C₈H₁₅F₆N₂P in P2₁/m, monoclinic by HSE06 → calculated Eg^dir 6.40 eV, calculated band gap including spin-orbit coupling 6.40 eV